{"compound": "LiSm2OsO6", "space_group": "P21/c", "method": "r2SCAN", "rms displacement along one axis at 0 K (Li) [Å]": 0.089, "rms displacement along one axis at 0 K (Sm) [Å]": 0.032, "rms displacement along one axis at 0 K (Os) [Å]": 0.026, "rms displacement along one axis at 0 K (O) [Å]": 0.055}
{"compound": "MgTe", "space_group": "P63/mmc", "method": "r²SCAN+rVV10", "electron mass (in the ab plane) [m_e]": 0.27, "electron mass (along c) [m_e]": 0.24}
{"compound": "CaLaSbTe", "space_group": "R3m", "method": "r²SCAN+rVV10", "shear modulus [GPa]": 28.1, "Young's modulus [GPa]": 70.0, "Poisson ratio": 0.25, "density [g/cm³]": 5.26, "hydrostatic bulk modulus [GPa]": 46.1, "universal anisotropy index": 0.75}
{"compound": "MoNi5 (10-10)", "space_group": "P-62m, hexagonal", "system": "11.3 Å film", "method": "HSE06", "density of states within about 0.2 eV of the Fermi level [states/eV per atom]": 0.593}
{"compound": "TiVN2", "space_group": "R-3m, rhombohedral", "method": "PBEsol+DMFT at 600 K with a fixed double counting, paramagnetic", "paramagnet's gap by DMFT [eV]": 0.0, "mass enhancement by DMFT": 1.63, "electronic heat capacity coefficient γ by DMFT, per formula unit [mJ/(mol K²)]": 8.6, "largest instantaneous local moment along one axis by DMFT [μB]": 1.87, "paramagnet's largest lasting local moment along one axis by DMFT [μB]": 0.60}
{"compound": "SiS2", "space_group": "P2_1/c, monoclinic", "system": "antisite Si on the S sublattice, site 4e at 0.23 0.61 0.51", "method": "r²SCAN+rVV10 with HSE06 band edges", "remark": "further charges may be stable", "transition level above valence band (+1/0) [eV]": 1.48, "transition level below conduction band (+1/0) [eV]": 2.60, "transition level above valence band (0/-1) [eV]": 2.70, "transition level below conduction band (0/-1) [eV]": 1.38}
{"compound": "AlVO4", "space_group": "P-1, triclinic", "system": "Cl atom occupying an O lattice site, site 2i at 0.48 0.38 0.29", "method": "r²SCAN with HSE06 band edges", "remark": "further charges may be stable", "zero phonon line (hole capture at charge 0) [eV]": 3.05, "relaxation energy (hole capture at charge 0) [eV]": 1.01, "mean phonon energy (hole capture at charge 0) [meV]": 81, "lower bound on the Huang Rhys factor (hole capture at charge 0)": 12.4, "classical barrier to nonradiative capture (hole capture at charge 0) [eV]": 1.03, "emission peak if radiative (hole capture at charge 0) [eV]": 2.04}
{"compound": "Zr2Ni2Rh", "space_group": "P4/mbm, tetragonal", "method": "r2SCAN", "states at the Fermi level per eV per atom of its element (Zr 4d)": 1.01, "states at the Fermi level per eV per atom of its element (Ni 3d)": 0.42, "states at the Fermi level per eV per atom of its element (Rh 4d)": 0.50}
{"compound": "Sn3S4", "space_group": "C2/m, monoclinic", "method": "r²SCAN+rVV10", "electron mass (at 5° from c) [m_e]": 0.091, "electron mass (along b) [m_e]": 0.34, "electron mass (at 5° from the normal to the bc plane) [m_e]": 1.2}
{"compound": "C4H7NO6P2S2", "space_group": "P-1, triclinic", "method": "r²SCAN+rVV10", "field gradient Vzz (N) [×10²¹ V/m²]": 3.53, "field gradient's asymmetry (N)": 0.51, "quadrupole coupling size (N) [MHz]": 1.74, "highest NQR line (N) [MHz]": 1.53}
{"compound": "InF2", "space_group": "C2/c", "system": "(11-1) surface, ending in F over half a plane of In and F, from the bulk band edges", "method": "r2SCAN", "surface ionization energy [eV]": 5.6}
{"compound": "BeZn3S2Se2", "space_group": "Cmm2, orthorhombic", "system": "-0.5% biaxial strain in the (001) plane", "method": "r2SCAN", "lowest optical phonon at the zone centre (negative if imaginary) [cm⁻¹]": 82.70, "mean electronic relative permittivity": 5.746, "long-wavelength refractive index (mean over directions)": 2.397}